DFT results

Calculations on intermetallic CrIr<sub>3</sub> (P6<sub>3</sub>/mmc, #194) with r2SCAN yield a magnetization of 0.21 T and a spin polarization ratio at the Fermi level of 45 %.

Calculations on Mg3ZrAg4 (P4/mmm) with r2SCAN yield a magnetization of 0.061 T and a spin polarization ratio at the Fermi level of 1 %.

With r2SCAN+U, we obtain for RbSrUCl<sub>6</sub> (rubidium strontium uranium chloride) (P-31c, #163) a magnetization of 0.11 T.

Calculations on intermetallic Ni<sub>2</sub>RhPt (P4/mmm, #123) with r2SCAN yield a magnetization of 0.71 T and a spin polarization ratio at the Fermi level of -63 %.